NiAs-type BiPt
functional: r²SCAN
mean Bader effective charge QB of Pt: -0.70 e
mean Bader effective charge QB of Bi: 0.70 e

GaRh₄Mg₂Ge in P4/mmm
functional: r²SCAN
mean Bader effective charge QB of Mg: 1.61 e
mean Bader effective charge QB of Rh: -0.98 e
mean Bader effective charge QB of Ga: 0.45 e
mean Bader effective charge QB of Ge: 0.24 e

Fe₂BaAsP in I4mm
functional: r²SCAN
mean Bader effective charge QB of Ba: 1.34 e
mean Bader effective charge QB of Fe: 0.54 e
mean Bader effective charge QB of As: -1.15 e
mean Bader effective charge QB of P: -1.26 e

K6Pb2O5 in P-1
functional: r²SCAN
mean Bader effective charge QB of K: 0.80 e
mean Bader effective charge QB of Pb: 0.92 e
mean Bader effective charge QB of O: -1.33 e

Sn₂Ni₂TiMg in R3m
functional: r²SCAN
mean Bader effective charge QB of Mg: 1.58 e
mean Bader effective charge QB of Ti: 1.40 e
mean Bader effective charge QB of Ni: -1.15 e
mean Bader effective charge QB of Sn: -0.34 e

TlCsSiTe₃ in C2/m
functional: r2SCAN+rVV10
mean Bader effective charge QB of Cs: 0.78 e
mean Bader effective charge QB of Tl: 0.46 e
mean Bader effective charge QB of Si: 0.91 e
mean Bader effective charge QB of Te: -0.72 e

W₂Li₂O₇ in P-1
functional: r²SCAN
mean Bader effective charge QB of Li: 0.91 e
mean Bader effective charge QB of W: 3.08 e
mean Bader effective charge QB of O: -1.14 e

UCl4F in I4/m
functional: r2SCAN+rVV10
mean Bader effective charge QB of U: 2.64 e
mean Bader effective charge QB of Cl: -0.48 e
mean Bader effective charge QB of F: -0.72 e

Sc₂PbS₄ in Pnma
functional: r²SCAN
mean Bader effective charge QB of Pb: 1.16 e
mean Bader effective charge QB of Sc: 1.89 e
mean Bader effective charge QB of S: -1.23 e

Sn₂CuNiY in I-4m2
functional: r²SCAN
mean Bader effective charge QB of Y: 1.69 e
mean Bader effective charge QB of Ni: -0.48 e
mean Bader effective charge QB of Cu: -0.31 e
mean Bader effective charge QB of Sn: -0.45 e

K2PdH2F8 in P21/c
functional: r²SCAN
mean Bader effective charge QB of K: 0.92 e
mean Bader effective charge QB of Pd: 1.89 e
mean Bader effective charge QB of H: 0.75 e
mean Bader effective charge QB of F: -0.65 e

Ga₄Ir₃NiSr₂ in P-4m2
functional: r²SCAN
mean Bader effective charge QB of Sr: 1.40 e
mean Bader effective charge QB of Ni: -0.26 e
mean Bader effective charge QB of Ir: -1.35 e
mean Bader effective charge QB of Ga: 0.38 e

V₁₂Ge₃P in Pmmm
functional: r²SCAN
mean Bader effective charge QB of V: 0.49 e
mean Bader effective charge QB of Ge: -1.41 e
mean Bader effective charge QB of P: -1.66 e

AlCo₅Mg₂B₂ in P4/mbm
functional: r²SCAN
mean Bader effective charge QB of Mg: 1.61 e
mean Bader effective charge QB of Co: -0.81 e
mean Bader effective charge QB of Al: 1.77 e
mean Bader effective charge QB of B: -0.48 e

C9H7Mo2N7O6 in P-1
functional: r2SCAN+rVV10
mean Bader effective charge QB of Mo: 2.76 e
mean Bader effective charge QB of C: 0.39 e
mean Bader effective charge QB of O: -0.94 e
mean Bader effective charge QB of N: -0.67 e
mean Bader effective charge QB of H: 0.19 e

Co₆La₁₂Si in Im-3
functional: r²SCAN
mean Bader effective charge QB of La: 0.87 e
mean Bader effective charge QB of Co: -1.33 e
mean Bader effective charge QB of Si: -1.95 e

Pt₃La₂Si₅ in Ibam
functional: r²SCAN
mean Bader effective charge QB of La: 1.57 e
mean Bader effective charge QB of Pt: -1.62 e
mean Bader effective charge QB of Si: 0.34 e

Ni₉ZnO₁₀ in P-1
functional: r2SCAN+U
mean Bader effective charge QB of Zn: 1.35 e
mean Bader effective charge QB of Ni: 1.29 e
mean Bader effective charge QB of O: -1.30 e

C₂₀H₂₂F₄I₂N₄O₂ in P-1
functional: r2SCAN+rVV10
mean Bader effective charge QB of C: 0.42 e
mean Bader effective charge QB of H: 0.08 e
mean Bader effective charge QB of O: -1.26 e
mean Bader effective charge QB of N: -1.31 e
mean Bader effective charge QB of I: 0.17 e
mean Bader effective charge QB of F: -0.68 e

BaCs₃Ge₂Cl₉ in P-3m1
functional: r2SCAN+rVV10
mean Bader effective charge QB of Cs: 0.89 e
mean Bader effective charge QB of Ba: 1.57 e
mean Bader effective charge QB of Ge: 1.19 e
mean Bader effective charge QB of Cl: -0.74 e

CaMnZnH6 in P63/mmc
functional: r²SCAN
mean Bader effective charge QB of Ca: 1.53 e
mean Bader effective charge QB of Mn: 0.59 e
mean Bader effective charge QB of Zn: 0.73 e
mean Bader effective charge QB of H: -0.47 e

La2Mg4CuAg in Amm2
functional: r²SCAN
mean Bader effective charge QB of La: 1.07 e
mean Bader effective charge QB of Mg: 0.85 e
mean Bader effective charge QB of Cu: -2.78 e
mean Bader effective charge QB of Ag: -2.79 e

BaFr₂P₂O₆ in R-3m
functional: r²SCAN
mean Bader effective charge QB of Fr: 0.89 e
mean Bader effective charge QB of Ba: 1.69 e
mean Bader effective charge QB of P: 3.02 e
mean Bader effective charge QB of O: -1.58 e

RbNaAgF6 in C2
functional: r²SCAN
mean Bader effective charge QB of Rb: 0.94 e
mean Bader effective charge QB of Na: 0.91 e
mean Bader effective charge QB of Ag: 1.79 e
mean Bader effective charge QB of F: -0.61 e